CoNiCu2 (P-6m2, #187), double counting: fixed, bands: r2scan, kelvin: 600
functional: r2SCAN+DMFT at 600 K with a fixed double counting
remark: with mostly assumed scattering
paramagnetic DMFT electronic thermal conductivity at 600 K: 39.5 W m⁻¹ K⁻¹